First-principles data

monoclinic TaZr₂HfN₄ in P2/m
functional: r2SCAN
unit cell volume: 92.32 Å³
number of formula units Z: 1

SrPbZr2O6 in I-42m
functional: PBEsol
volume of the unit cell (20 atoms): 276.9 Å³

orthorhombic WCrSi₄ in F222
functional: SevenNet-l3i5 (machine-learned potential)
conventional cell volume (Z = 4): 312.1 Å³
volume per atom: 13.00 Å³

Ag2InCl3 in Immm
functional: MACE-MPA-0 (machine-learned potential)
unit cell volume: 318.9 Å³
number of formula units Z: 2